* trigonal Y2PdPt3Al2 (space group #156): r2SCAN meta-GGA energy of the highest-frequency phonon mode 38 meV
* orthorhombic NiP (space group #36): r2SCAN meta-GGA energy of the highest-frequency phonon mode 50 meV
* CaNiCu (space group Imma): r2SCAN meta-GGA energy of the highest-frequency phonon mode 31 meV
* rock-salt TiN (space group Fm-3m): r2SCAN meta-GGA energy of the highest-frequency phonon mode 74 meV
* orthorhombic CaAuIn2 (space group #63): PBEsol+SOC energy of the highest-frequency phonon mode 23 meV
* HfSn (space group P213): PBEsol+SOC energy of the highest-frequency phonon mode 24 meV
* hexagonal YbAuBi (space group #186): PBEsol+SOC energy of the highest-frequency phonon mode 15 meV